DFT results

PET-OMat-S+D3(BJ) (machine-learned potential) predicts that a 2D form of InS [C2/m] (3-layer-thick film) has a cleaving energy of 0.6 J/m2.